Computed values

r2SCAN meta-GGA predicts that CuMo₃Ti₄ [Pmmm, no. 47] has an elastic constant (C44) of 63.5 GPa, an elastic constant (C55) of 31.5 GPa and an elastic constant (C66) of 43.6 GPa.